formula & space group & method & edge wavenumber ratio ν$_{high}$/ν$_{low}$ for the first gap in the r2SCAN lattice vibration spectrum (1 in the absence of a gap) & phonon zero-point energy computed with the r2SCAN functional [meV atom⁻¹] & vibrational entropy S$_{vib}$ at 298 K (r2SCAN) [J/(mol K)] \\
\hline
Pd$_4$Cu$_3$Si & I4/mmm, #139 & r2SCAN, harmonic & 1 & 30.2 & 272.0 \\
Hf$_4$BN$_3$ & Pm-3m, #221 & r2SCAN+rVV10, harmonic & 1.98 & 62.6 & 172.8 \\